Task: estimate the DFT-r2SCAN result for cubic TiTa3C4 [No. 221].
Answer: Ti 3d electron count per atom (filled states) 2.7, occupied Ti 3d band center relative to the Fermi level -3.80 eV, Ta 5d electron count per atom (filled states) 3.7, C 2p electron count per atom (filled states) 3.4 and occupied C 2p band center relative to the Fermi level -4.65 eV

Q: What does DFT-r2SCAN give for monoclinic Ca2ScHfO6 [No. 14]?
A: The elastic constant C44 is 59.5 GPa, the elastic constant C55 is 49.9 GPa, the elastic constant C66 is 75.1 GPa, the elastic constant C15 is 0.9 GPa, the elastic constant C25 is 3.3 GPa and the elastic constant C35 is -1.3 GPa.

Q: What does DFT-r2SCAN give for hexagonal CaZnPb [No. 194]?
A: The DOS at the Fermi level (SOC included) is 0.11 per eV per atom.

Q: What does DFT-HSE06 give for F on Te's site in LaAgOTe [P4/nmm] (remark: further charges may be stable)?
A: The (0/+1) CTL above the VBM is 0.94 eV, the (0/+1) CTL below the CBM is 1.46 eV, the (-1/0) CTL above the VBM is 0.99 eV, the (-1/0) CTL below the CBM is 1.41 eV, the (-3/-1) CTL above the VBM is 2.09 eV and the (-3/-1) CTL below the CBM is 0.31 eV.

Q: What does DFT-r2SCAN give for hexagonal Hf6IrTe2 [No. 189]?
A: The compression modulus is 136 GPa.

Task: estimate the DFT-r2SCAN result for triclinic Mg2TiO3 [No. 2].
Answer: density 4.07 g cm⁻³, decomposition energy ΔE_d (compound minus competing phases) 52 meV atom⁻¹ and energy of cohesion 5.64 eV/atom

Task: estimate the DFT-r2SCAN result for cubic Cs2CdZnF6 [No. 225].
Answer: average net Bader charge per Cs atom 0.91 e, average net Bader charge per Cd atom 1.49 e, average net Bader charge per Zn atom 1.52 e and average net Bader charge per F atom -0.81 e

Task: estimate the optB88-vdW result for a Se_Te⁰ center in tetragonal Al2TeSe4 [No. 87] (28-atom cell, μ_i = μ_i(pure element)).
Answer: E_form 0.34 eV

Q: What does DFT-r2SCAN give for orthorhombic Pd5Al2Ge [No. 55]?
A: The spectral width of the indefinite-permittivity range is 0.00 eV and the interband ε_2 averaged over 800–2500 nm is 39.

Q: What does r2SCAN+rVV10 give for NaPbI3 [R3c]?
A: The average net Bader charge per Na atom is 0.86 e, the average net Bader charge per Pb atom is 1.03 e and the average net Bader charge per I atom is -0.63 e.

Q: What does r2SCAN+rVV10 give for P63/mmc Cr2AlC(0001) on P-3m1 Sc2C(0001)?
A: The work of separation is 3.20 J m-2, the shortest interfacial contact distance is 2.72 Å and the work function of the film minus that of the substrate is 0.44 eV.

Task: estimate the evGW0@r2SCAN result for trigonal ZrSn2S3Se3 [No. 156] (uniaxially strained by -0.75% along [11-20]).
Answer: computed E_g (direct) 2.101 eV